{"compound": "Cu2B2SeS3", "space_group": "C2", "method": "r2SCAN meta-GGA", "frequency-pressure slope of the highest phonon mode [cm-1/GPa]": 6.7, "mode Grüneisen parameter γ of the highest optical phonon": 1.20, "lowest mode Grüneisen parameter γi, excluding modes below 50 cm-1": 0.1, "K0 [GPa]": 116}
{"compound": "IrPTe", "space_group": "Pca21", "system": "As substituting for P, 1 in 8", "method": "r²SCAN+D3(BJ)", "substitution energy E_sub [eV]": 0.3}